| Formula | Symmetry | System | Theory | Remark | Result |
|---|---|---|---|---|---|
| InK₄I₃Br₂ | C2/m, No. 12 | +3% axial strain in the [010] direction | HLE16 | - | ⟨ε∞⟩ 2.556; polarization-averaged long-wavelength refractive index 1.599 |
| LiRbTeO₄ | I4̄, No. 82 | - | EV93 | - | ⟨ε∞⟩ 2.500; polarization-averaged long-wavelength refractive index 1.581; refractive index difference ne − no 0.018 |
| Ba3SiSeS3O | R3m | - | AK13 | - | ⟨ε∞⟩ 3.840; polarization-averaged long-wavelength refractive index 1.960; refractive index difference ne − no -0.174 |
| CdLi₂SiSe₃Te | Cm, No. 8 | - | DFT-PBEsol | - | ⟨ε∞⟩ 6.365; polarization-averaged long-wavelength refractive index 2.523 |
| scandium lead titanium oxide (Sc₂PbTiO₆) | R3, No. 146 | - | SOGGA | - | ⟨ε∞⟩ 6.241; polarization-averaged long-wavelength refractive index 2.498; refractive index difference ne − no -0.087 |
| SrCaO4 | P2/c | - | DFT-PBEsol | - | ⟨ε∞⟩ 3.439; polarization-averaged long-wavelength refractive index 1.854 |
| CsRb2Bi3Te2SSe3 | Cm | - | DFT-r2SCAN | - | ⟨ε∞⟩ 8.470; polarization-averaged long-wavelength refractive index 2.910 |
| sodium silver carbide (NaAgC₂) | P4/mmm, No. 123 | - | PBEsol+D3(BJ) | - | ⟨ε∞⟩ 3.928; polarization-averaged long-wavelength refractive index 1.982 |
| NbZrO₄F | P222₁, No. 17 | - | DFT-PBEsol | - | ⟨ε∞⟩ 4.678; polarization-averaged long-wavelength refractive index 2.163 |
| scandium lanthanum bismuth oxide (Sc₂LaBiO₆) | Cc, No. 9 | - | DFT-PBEsol | - | ⟨ε∞⟩ 5.541; polarization-averaged long-wavelength refractive index 2.354 |
| Cd₃SbBr₃ | Pm, No. 6 | - | DFT-PBEsol | doubtful | ⟨ε∞⟩ 6.929; polarization-averaged long-wavelength refractive index 2.632 |
| Mg₄CsPAs₂ | P4/mmm, No. 123 | (100)-plane biaxial strain: +2% | DFT-PBEsol | doubtful | ⟨ε∞⟩ 7.330; polarization-averaged long-wavelength refractive index 2.707 |
| Na₂SnCl₆ (sodium chlorostannate) | P3̄1m, No. 162 | - | DFT-r2SCAN | - | ⟨ε∞⟩ 2.849; polarization-averaged long-wavelength refractive index 1.688 |
| RbPN₂ | Fd3̄m, No. 227 | - | DFT-PBEsol | - | ⟨ε∞⟩ 4.569; polarization-averaged long-wavelength refractive index 2.138; refractive index difference ne − no 0.000 |
| La₂SeSCl₂ | Pmn2₁, No. 31 | - | r2SCAN+D4 | - | ⟨ε∞⟩ 6.025; polarization-averaged long-wavelength refractive index 2.455 |
| magnesium cadmium tungsten oxide (MgCd₂WO₆) | R3, No. 146 | external pressure of 7.5 GPa | r2SCAN+D3(BJ)-ATM | - | ⟨ε∞⟩ 4.949; polarization-averaged long-wavelength refractive index 2.225; refractive index difference ne − no -0.033 |
| SnSi3GeO9 | C2 | - | DFT-r2SCAN | - | ⟨ε∞⟩ 3.362; polarization-averaged long-wavelength refractive index 1.833 |
| Sr3STe2 | C2/m | - | DFT-r2SCAN | - | ⟨ε∞⟩ 5.064; polarization-averaged long-wavelength refractive index 2.250 |
| GaVO₄ (gallium orthovanadate) | Cmcm, No. 63 | - | r2SCAN+D3(BJ)-ATM | - | ⟨ε∞⟩ 4.151; polarization-averaged long-wavelength refractive index 2.037 |
| ZnPb₅Se₂Te₄ | P3m1, No. 156 | - | DFT-PBEsol | doubtful | ⟨ε∞⟩ 9.584; polarization-averaged long-wavelength refractive index 3.096 |